Computed values

r²SCAN run on C (#227), Sn_C-Ge_C complex (remark: Ge_C–Sn_C(0) may not be converged) finished: binding energy for Ge_C (q = 0) + Sn_C (q = 0) -> (Ge_C-Sn_C) (q = 0) (energy released on pairing) = -3.55 eV
MACE-MPA-0 (machine-learned potential) run on TaPt (#123) finished: Voigt–Reuss–Hill shear modulus = 109.6 GPa, Young's modulus E in the Hill approximation = 289.1 GPa, single-crystal elastic constant C11 = 416.0 GPa, single-crystal elastic constant C12 = 182.4 GPa, single-crystal elastic constant C13 = 182.6 GPa, single-crystal elastic constant C33 = 482.0 GPa
r²SCAN run on Th2OsZn (#11) finished: unscreened Drude plasma frequency ħω_p = 3.75 eV, minimum unscreened plasma energy over polarizations = 3.54 eV, position of the lowest plasmon resonance = 14.00 eV, −ε1/ε2 at 633 nm = 0.17, solar absorptance of an opaque sample = 37 %, daylight transmission at 10 nm thickness = 22 %
PBEsol run on Ca2Ni12As7 (#174) finished: electrical resistivity along the a axis at room temperature = 160 micro-ohm cm, electrical resistivity along the c axis at room temperature = 45 micro-ohm cm
r²SCAN run on AcB2O4Br (#2) finished: energy above the convex hull = 0.0 meV atom⁻¹, cohesive energy of the solid = 6.49 eV per atom, ρ_calc = 5.42 g cm⁻³, formation energy E_f calculated with spin–orbit coupling (SOC) = -2.913 eV per atom
HSE06 run on O0.6667Ge0.3333 glass, point defect Nb_Ge (remark: this method missed its lab check; a learned potential made the glass; only 2 of 6 sites gave a value) finished: σ of the vertical level E − EV over sites, q = +1 → 0 = 0.03 eV
r2SCAN+rVV10 and HSE06 run on CePdBi (#216) finished: highest thickness-shear piezoelectric coupling K² = 0.4 %, largest thin-film piezoelectric coefficient e31,f = 0.20 C/m2, largest piezoelectric energy harvesting (PEH) figure of merit = 0.24 GPa
r²SCAN run on calcium ferrite-type SrIn2O4, evaluated at temperature T = 300 K finished: median group velocity of heat-carrying phonons along the direction of highest thermal conductivity = 2.2 km s⁻¹, median relaxation time τ of the heat carriers in the direction of maximum thermal conductivity = 6.4 ps
HSE06 with spin–orbit coupling run on K2Se2 (#189), n-type conduction finished: (PF/τ)_max (300 K) = 28 ×10¹⁰ W/(m K² s), (PF/τ)_max (600 K) = 68 ×10¹⁰ W/(m K² s), (PF/τ)_max (900 K) = 100 ×10¹⁰ W/(m K² s)
MACE-MPA-0 (machine-learned potential) run on Sc3MnPd4 (#123) finished: lowest zone-center optical phonon frequency (negative if imaginary) = 59.82 1/cm
r²SCAN run on Li2CN2 (#139), (100) surface plane, 3.7 Å thin film finished: specific surface energy = 0.41 J/m^2
HSE06 run on Ag4Al (Immm) finished: lowest zone-center optical phonon frequency (negative if imaginary) = 55.51 1/cm